When Ag1 Sb1 Se2 (space group Cmc2_1) is calculated with r2SCAN+rVV10, the atomic volume is 26.0 Å3/atom.